Computed values

| compound | method | remark | result |
|---|---|---|---|
| rhombohedral LaAlO3(10-14)/KPrO2(10-14) | r²SCAN+rVV10 with HSE06 band edges | 4f levels left out | ΔEv (LaAlO3 relative to KPrO2) -0.453 eV; ΔEc (LaAlO3 relative to KPrO2) -0.233 eV |
| Ge(110)/CuAlSe2(110) | DFT-HSE06 | not checked against measurements | ΔEv (Ge relative to CuAlSe2) 1.25 eV; ΔEc (Ge relative to CuAlSe2) -0.34 eV |